Q: What does DFT-r2SCAN give for CuGaTeS (Cc)?
A: The volumetric mass density is 5.38 g/cc, the decomposition energy (negative if stable) is 40 meV per atom and the cohesion energy is 3.48 eV atom⁻¹.

Task: estimate the DFT-PBEsol result for LiZnPtSn (F-43m).
Answer: volumetric mass density 10.25 g/cc, average nearest-neighbor distance ⟨dNN⟩ 2.729 angstrom, lattice constant a 6.301 angstrom and mean distance between the zinc site and the 8 closest atoms 2.729 angstrom

Task: estimate the DFT-r2SCAN result for ScCr2Co (P4mm).
Answer: volumetric mass density 6.01 g/cc, decomposition energy (negative if stable) 51 meV per atom, cohesion energy 4.03 eV atom⁻¹ and electronic DOS g(EF) 0.24 per eV per atom

Task: estimate the DFT-r2SCAN result for Mg2Rh3Al (P-3m1).
Answer: volumetric mass density 7.56 g/cc, decomposition energy (negative if stable) 1 meV per atom, cohesion energy 4.64 eV atom⁻¹ and electronic DOS g(EF) 0.36 per eV per atom

Task: estimate the r2SCAN+rVV10 result for ordered BaSe0.75S0.25 (I4/mmm).
Answer: volumetric mass density 4.82 g/cc, decomposition energy (negative if stable) 6 meV per atom and cohesion energy 4.91 eV atom⁻¹

Task: estimate the r2SCAN+rVV10 result for LiCa2InAs2Te (C2/m).
Answer: volumetric mass density 4.49 g/cc, decomposition energy (negative if stable) -16 meV per atom and cohesion energy 3.68 eV atom⁻¹

Q: What does r2SCAN+rVV10 give for Ti2TaS5 (Aem2)?
A: The volumetric mass density is 5.02 g/cc, the decomposition energy (negative if stable) is 9 meV per atom, the cohesion energy is 5.70 eV atom⁻¹ and the electronic DOS g(EF) is 0.40 per eV per atom.

Task: estimate the r2SCAN+rVV10 result for amorphous Zn0.78W0.15In0.07Ox (remark: a learned potential made the glass).
Answer: gravimetric density 6.233 g/cc, tensile modulus 83.585 GPa, average cation coordination 4.517, mean nearest-neighbour bond distance 1.980 angstrom and formation energy E_f -1.759 eV atom⁻¹

Task: estimate the r2SCAN+rVV10 result for amorphous aluminum hafnium oxynitride (Al0.55Hf0.45O0.757N0.645) (remark: a learned potential made the glass).
Answer: gravimetric density 6.741 g/cc, tensile modulus 169.315 GPa, average cation coordination 4.921, mean nearest-neighbour bond distance 1.992 angstrom and formation energy E_f -2.504 eV atom⁻¹

Q: What does DFT-r2SCAN give for Ca3YSc8O16 (Pm)?
A: The volumetric mass density is 4.17 g/cc, the decomposition energy (negative if stable) is 15 meV per atom, the cohesion energy is 6.82 eV atom⁻¹ and the electronic DOS g(EF) is 0.10 per eV per atom.

Q: What does DFT-r2SCAN give for CoPd5Pb4Se2S2 (P-1)?
A: The volumetric mass density is 9.29 g/cc, the cohesion energy is 3.82 eV atom⁻¹ and the electronic DOS g(EF) is 0.196 per eV per atom.

Task: estimate the r2SCAN+rVV10 result for amorphous Nb0.67Ti0.33Ox (remark: a learned potential made the glass).
Answer: gravimetric density 4.258 g/cc, tensile modulus 80.097 GPa, average cation coordination 5.553, mean nearest-neighbour bond distance 1.946 angstrom and formation energy E_f -2.972 eV atom⁻¹

Task: estimate the r2SCAN+rVV10 result for amorphous silicon strontium oxynitride (Si0.68Sr0.32O0.401N0.853) (remark: a learned potential made the glass).
Answer: gravimetric density 3.528 g/cc, tensile modulus 119.264 GPa, average cation coordination 4.868, mean nearest-neighbour bond distance 2.141 angstrom and formation energy E_f -1.819 eV atom⁻¹

Task: estimate the r2SCAN+rVV10 result for amorphous Ga0.71Mg0.29Ox (remark: a learned potential made the glass).
Answer: gravimetric density 4.686 g/cc, tensile modulus 121.413 GPa, average cation coordination 4.605, mean nearest-neighbour bond distance 1.929 angstrom and formation energy E_f -2.244 eV atom⁻¹

Task: estimate the r2SCAN+U result for Cu3(BO3)2 (P-62m).
Answer: volumetric mass density 2.91 g/cc and decomposition energy (negative if stable) 136 meV per atom

Task: estimate the DFT-r2SCAN result for Ta2VN5 (P6_3/mmc).
Answer: volumetric mass density 9.36 g/cc, decomposition energy (negative if stable) 306 meV per atom, cohesion energy 6.45 eV atom⁻¹ and electronic DOS g(EF) 0.15 per eV per atom

Q: What does a learned potential give for amorphous S0.59As0.22Si0.19?
A: The specific mass is 2.232 g/cc, the atomic density is 32.994 atoms/nm³ and the average CN is 2.612.

Task: estimate the r2SCAN+U+rVV10 result for CoSc2HfO6 (Ibca).
Answer: volumetric mass density 5.99 g/cc and decomposition energy (negative if stable) 22 meV per atom

Task: estimate the r2SCAN+rVV10 result for amorphous B56Ca38Al6 oxide (remark: a learned potential made the glass).
Answer: gravimetric density 2.720 g/cc, tensile modulus 70.067 GPa, average cation coordination 4.655, mean nearest-neighbour bond distance 1.982 angstrom and formation energy E_f -2.948 eV atom⁻¹

Task: estimate the DFT-r2SCAN result for Cu5FCl4 (I4/mmm).
Answer: volumetric mass density 4.807 g/cc, average nearest-neighbor distance ⟨dNN⟩ 2.314 angstrom, lattice constant a 8.396 angstrom, length of lattice vector c 4.690 angstrom and avg. 1NN shell distance (Cu site) 2.431 angstrom

Task: estimate the DFT-r2SCAN result for Bi5Nb2O12 (C2/m).
Answer: volumetric mass density 8.32 g/cc, decomposition energy (negative if stable) 111 meV per atom and cohesion energy 4.87 eV atom⁻¹

Task: estimate the r2SCAN+rVV10 result for Er(OH)Se (Pnma).
Answer: volumetric mass density 7.03 g/cc and decomposition energy (negative if stable) -21 meV per atom

Q: What does DFT-r2SCAN give for Ru2NbGe (I4/mmm)?
A: The volumetric mass density is 10.39 g/cc, the decomposition energy (negative if stable) is 40 meV per atom, the cohesion energy is 6.10 eV atom⁻¹ and the electronic DOS g(EF) is 0.41 per eV per atom.

Task: estimate the DFT-r2SCAN result for La6N2O2Se3S (Cm).
Answer: volumetric mass density 5.713 g/cc, average nearest-neighbor distance ⟨dNN⟩ 2.523 angstrom, lattice constant a 16.21 angstrom, cell length b 4.141 angstrom, length of lattice vector c 10.13 angstrom and angle between the a and c axes of the conventional cell 96.21 degrees

Task: estimate the r2SCAN+rVV10 result for amorphous Te0.35As0.33Ge0.32 (remark: a learned potential made the glass).
Answer: gravimetric density 5.281 g/cc, tensile modulus 30.399 GPa, mean coordination number (MCN) 2.993, mean nearest-neighbour bond distance 2.582 angstrom and formation energy E_f 0.086 eV atom⁻¹

Task: estimate the DFT-PBEsol result for lead metaniobate (Pbcn).
Answer: volumetric mass density 6.69 g/cc and decomposition energy (negative if stable) 8 meV per atom
When PbNb2O6 (phase not stated) is measured, the density is 6.6 g/cm³ (298 K).

Q: What does DFT-HSE06 give for CsRb3Pd2Se4 (Cm)?
A: The volumetric mass density is 4.974 g/cc, the average nearest-neighbor distance ⟨dNN⟩ is 2.915 angstrom, the lattice constant a is 11.03 angstrom, the cell length b is 7.755 angstrom, the length of lattice vector c is 7.634 angstrom and the angle between the a and c axes of the conventional cell is 110.2 degrees.

Task: estimate the r2SCAN+rVV10 result for Mn9C2N4 (P4_2/mnm).
Answer: volumetric mass density 6.26 g/cc, decomposition energy (negative if stable) 76 meV per atom, cohesion energy 4.77 eV atom⁻¹ and electronic DOS g(EF) 0.28 per eV per atom

Task: estimate the DFT-r2SCAN result for Lu3RuGa2Zn3 (P-62m).
Answer: volumetric mass density 9.564 g/cc, average nearest-neighbor distance ⟨dNN⟩ 2.682 angstrom, lattice constant a 6.791 angstrom, length of lattice vector c 4.181 angstrom and mean distance between the lutetium site and the 15 closest atoms 3.194 angstrom

Task: estimate the r2SCAN+rVV10 result for Rb2PtC2 (P-3m1).
Answer: volumetric mass density 5.05 g/cc, decomposition energy (negative if stable) -34 meV per atom and cohesion energy 4.77 eV atom⁻¹

Q: What does DFT-r2SCAN give for Ga3AlO3 (C2/m)?
A: The volumetric mass density is 5.42 g/cc, the decomposition energy (negative if stable) is 61 meV per atom, the cohesion energy is 4.83 eV atom⁻¹ and the electronic DOS g(EF) is 0.10 per eV per atom.

Q: What does r2SCAN+U+rVV10 give for PrCu3ScTc3O12 (R-3)?
A: The volumetric mass density is 6.62 g/cc and the decomposition energy (negative if stable) is -18 meV per atom.